formula & space group & method & remark & result \\
\hline
orthorhombic Al$_2$Au$_3$Ag & Amm2 & r²SCAN & - & unit cell volume 198.0 Å³; number of formula units Z 2; volume per atom 16.50 Å³ \\
monoclinic AgBSe$_2$ & C2/m & GGA-PBEsol & - & unit cell volume 314.0 Å³; number of atoms in the cell 16 \\
rhombohedral Si$_2$GeSn & R3m & GGA-PBEsol & - & unit cell volume (hexagonal axes) 287.5 Å³; number of formula units Z 3 \\
orthorhombic C$_{16}$H$_8$S$_3$ & P2$_1$2$_1$2$_1$ & r²SCAN+rVV10 & - & unit cell volume 1187 Å³; number of atoms in the cell 108 \\
orthorhombic Sn$_2$K$_2$O$_3$ & Pmmn & r²SCAN & - & unit cell volume (Z = 2) 294.0 Å³; volume per atom 21.00 Å³ \\
Cr4Te5 & I4/m & r²SCAN & - & unit cell volume (18 atoms) 452.0 Å³ \\
trigonal Ga$_8$Te$_2$SeS$_5$ & P3m1 & PBE+D3(BJ) & - & unit cell volume 382.5 Å³; number of formula units Z 1; volume per atom 23.90 Å³ \\
rhombohedral In$_3$SrBa$_2$Ge$_3$H$_3$ & R3 & GGA-PBEsol & - & unit cell volume (hexagonal axes, Z = 3) 803.8 Å³ \\
cubic MoTiSi & F-43m & r²SCAN & - & unit cell volume 211.5 Å³; number of formula units Z 4 \\
LiAgO2 & C2/m & MACE-MPA-0 (machine-learned potential) & - & unit cell volume (Z = 2) 90.40 Å³; volume per atom 11.30 Å³ \\
monoclinic UCdSr$_2$O$_6$ & P2$_1$/c & r²SCAN & - & unit cell volume 300.2 Å³; number of formula units Z 2 \\
Cu9Au2Zn & P4/mmm & r²SCAN & - & unit cell volume 152.0 Å³; number of atoms in the cell 12 \\
GeZnSi₂O₆ & No. 156 & MACE-MPA-0 (machine-learned potential) & - & unit cell volume (Z = 1) 106.5 Å³ \\
orthorhombic Si$_2$Se & Pmmn & optB86b-vdW & - & unit cell volume (Z = 2) 131.8 Å³ \\
orthorhombic HOF & P2$_1$2$_1$2$_1$ & r²SCAN+D4 & - & unit cell volume (Z = 4) 105.3 Å³ \\
CuGaGe & F-43m & LDA & - & unit cell volume 188.4 Å³; number of formula units Z 4; volume per atom 15.70 Å³ \\
monoclinic Zn$_3$Pd$_8$ & C2/m & GGA-PBEsol & - & unit cell volume (Z = 2) 312.8 Å³ \\
orthorhombic GaAgSeTe & Fmmm & MACE-MPA-0 (machine-learned potential) & - & unit cell volume 803.8 Å³; number of atoms in the cell 32 \\
tetragonal PdRh$_2$CaB & P4/mmm & r²SCAN & - & unit cell volume (Z = 1) 74.05 Å³ \\
orthorhombic Ag$_3$CuSr$_2$Te$_4$ & C222 & PET-OMat-S (machine-learned potential) & - & unit cell volume (Z = 2) 547.3 Å³; volume per atom 27.36 Å³ \\
orthorhombic Au$_3$Sb$_2$ & Pbam & MACE-MPA-0 (machine-learned potential) & doubtful: it relaxed to a cell whose proportions differ from the given one's by over 8% & unit cell volume (10 atoms) 259.2 Å³ \\
monoclinic Mo$_3$O$_5$ & C2/c & r²SCAN+U & - & unit cell volume (Z = 4) 376.3 Å³ \\
monoclinic Sc$_2$Se$_2$O$_{10}$Te & P2$_1$/c & r²SCAN & - & unit cell volume (Z = 4) 888.6 Å³ \\
tetragonal SnZr$_2$Mg & P4/mmm & GGA-PBEsol & - & unit cell volume (4 atoms) 84.35 Å³; volume per atom 21.09 Å³ \\